When Ge₅SiAs₄ (C2/m) is calculated with DFT-r2SCAN, the unit-cell volume (40 atoms) is 1216 Å³ and the volume per atom is 30.39 Å³.

We ran vdW-DF-cx on Cu₂SnCl₆ (R-3) and found that its unit-cell volume (hexagonal axes) is 602.4 Å³ and its number of formula units Z is 3.

We ran PET-MAD-S 1.6+D3(BJ) (machine-learned potential) on rhodium(III) bromide (C2/m) and found that its unit-cell volume (16 atoms) is 416.7 Å³ and its volume per atom is 26.04 Å³.

We ran MACE-MPA-0 (machine-learned potential) on La₂Cu₂Al₅Ga (Amm2) and found that its unit-cell volume is 393.7 Å³ and its number of formula units Z is 2.

When Ta2Mo2CN (I-4m2) is calculated with DFT-r2SCAN, the unit-cell volume is 153.1 Å³, the number of formula units Z is 2 and the volume per atom is 12.76 Å³.

We ran DFT-PBE on Ho₅Tl₄ (P6₃/mcm) and found that its unit-cell volume (Z = 2) is 499.9 Å³ and its volume per atom is 27.77 Å³.

We ran r²SCAN+rVV10 on Th4B (Pm-3m) and found that its unit-cell volume is 144.2 Å³ and its number of atoms in the cell is 5.

We ran DFT-PBEsol on TiSiS4 (I41/amd) and found that its unit-cell volume (24 atoms) is 451.8 Å³.

When Rb₂PbSn₂Se₄ (C2/m) is calculated with PET-OMat-S (machine-learned potential), the unit-cell volume is 617.2 Å³ and the number of atoms in the cell is 18.

When AgAu₃Bi₄O₈ (Imm2) is calculated with MACE-MPA-0 (machine-learned potential), the unit-cell volume is 594.0 Å³ and the number of formula units Z is 2.

When rock-salt manganese(II) oxide (Fm-3m) is calculated with r²SCANh, the unit-cell volume (8 atoms) is 86.08 Å³ and the volume per atom is 10.76 Å³.

When RbNbCl₆ (R-3) is calculated with DFT (LDA), the unit-cell volume (hexagonal axes) is 590.2 Å³ and the number of formula units Z is 3.

When RbGeO (I4/mmm) is calculated with MACE-MPA-0 (machine-learned potential) (remark: doubtful: it relaxed to a cell whose proportions differ from the given one's by over 8%), the unit-cell volume is 357.0 Å³ and the number of formula units Z is 4.

We ran DFT-PBEsol on Ni23B6 (Fm-3m) and found that its unit-cell volume (Z = 4) is 1093 Å³.

We ran DFT-r2SCAN on Ti₂Mo₂SnC₃ (P3m1) and found that its unit-cell volume (Z = 1) is 98.32 Å³.

When LaYAl₂O₆ (I-42m) is calculated with MACE-MPA-0 (machine-learned potential), the unit-cell volume (20 atoms) is 215.8 Å³.

We ran DFT-HSE06 on ZrNbO3N (P21/c) and found that its unit-cell volume (24 atoms) is 266.6 Å³ and its volume per atom is 11.11 Å³.

We ran DFT-PBEsol on Zr₃SiN (Cmcm) and found that its unit-cell volume (Z = 4) is 324.0 Å³.

We ran r²SCAN+rVV10 on Y3Te4 (Pbam) and found that its unit-cell volume is 468.6 Å³ and its number of atoms in the cell is 14.

When C₁₅H₆F₄INO (P2₁) is calculated with r²SCAN+rVV10, the unit-cell volume (56 atoms) is 639.5 Å³ and the volume per atom is 11.42 Å³.

We ran rev-vdW-DF2 on ZnIn2Se4 (R3m) and found that its unit-cell volume (hexagonal axes, 21 atoms) is 561.1 Å³.

We ran r²SCAN+D3(BJ) on NbW₂MoSe₈ (Imm2) and found that its unit-cell volume (24 atoms) is 499.5 Å³.

When ScLa (P-3m1) is calculated with DFT-r2SCAN, the unit-cell volume (4 atoms) is 123.0 Å³.

When K2CuIn3Se6 (C2/c) is calculated with vdW-DF2, the unit-cell volume is 3104 Å³, the number of formula units Z is 8 and the volume per atom is 32.33 Å³.

We ran DFT-r2SCAN on Pd₃AuS₄ (P4₂/m) and found that its unit-cell volume (Z = 2) is 288.5 Å³ and its volume per atom is 18.03 Å³.

When half-Heusler TiCoAs (F-43m) is calculated with DFT-PBEsol, the unit-cell volume is 169.8 Å³, the number of atoms in the cell is 12 and the volume per atom is 14.15 Å³.

When InAl3N4 (Pmn21) is calculated with DFT-PBEsol, the unit-cell volume is 185.1 Å³ and the number of atoms in the cell is 16.

When RuCoNiPdSi₈ (R3m) is calculated with PET-OMat-S (machine-learned potential), the unit-cell volume (hexagonal axes, 36 atoms) is 516.2 Å³.

We ran DFT-HSE06 on SiGeO4 (C2221) and found that its unit-cell volume is 365.8 Å³ and its number of formula units Z is 4.

We ran MACE-MPA-0 (machine-learned potential) on delafossite AuAlO₂ (R-3m) and found that its unit-cell volume (hexagonal axes) is 138.4 Å³ and its number of atoms in the cell is 12.

When W3Se2Te4 (P3m1) is calculated with r²SCAN+rVV10, the unit-cell volume (Z = 1) is 222.9 Å³.

We ran TM on La₅ScIn₂N₂ (I4/mmm) and found that its unit-cell volume (20 atoms) is 500.6 Å³.